DFT results

With SCAN, we obtain for MnIr₃ in Cmcm, No. 63 a total spin moment of 0.00 μB per formula unit.
With r2SCAN+rVV10, we obtain for rhombohedral chromium trichloride (remark: the magnetic order is undecided) a total magnetic moment of 3.0 μB/formula unit.
With r2SCAN meta-GGA, we obtain for Li₅Mn₂NbO₈ in I4/m, No. 87 a magnetic moment of 0.00 μB/formula unit.
Calculations on CsZnBS₃ in Ama2, No. 40 with r2SCAN meta-GGA yield a net moment of 0.00 μB per formula unit.
Calculations on LaTi₆Rh₄ in P4/nmm, No. 129 with r2SCAN meta-GGA yield a total magnetic moment of 0.00 μB per formula unit.
With r2SCAN+U+rVV10, we obtain for Fe₃O₂Br₅ in C2/m, No. 12 a net magnetic moment of 0.00 μB/formula unit.
With HSE06 hybrid DFT, we obtain for KZnSb in P6₃/mmc, No. 194 a magnetic moment of 0.00 μB per formula unit.
Calculations on MnAlF5 in Immm with PBEsol+U+SOC (remark: other calculations of this phase find no net moment) yield a total spin moment of 5.00 μB per formula unit.
Calculations on TlGaO₂ in I4̄2d, No. 122 with r2SCAN+rVV10 yield a total magnetic moment per formula unit of 0.00 μB.
With r2SCAN meta-GGA, we obtain for NiAlS2 in I-42d (remark: another spin order may be lower) a total spin moment of 1.0 μB/formula unit.
With r2SCAN+rVV10, we obtain for germanium(IV) selenide (GeSe₂) in C2/c, No. 15 a net moment of 0.00 μB/formula unit.
Calculations on Mg₃Hg₂Se₅ in I4̄m2, No. 119 with r2SCAN meta-GGA yield a net magnetic moment of 0.00 μB/formula unit.
Calculations on MnFe₂Al in I4/mmm, No. 139 with r2SCAN meta-GGA (remark: other calculations of this phase find no net moment) yield a net moment of 2.59 μB/formula unit.
Calculations on NaY(PO4)F in C2/m with r2SCAN meta-GGA yield a total spin moment of 0.00 μB/formula unit.
With r2SCAN meta-GGA, we obtain for Zn₅As₂S₁₀ in C222, No. 21 a magnetic moment of 0.00 μB per formula unit.
Calculations on ZrMnPt2 in I-4m2 with HSE06 hybrid DFT yield a magnetic moment of 3.92 μB/formula unit.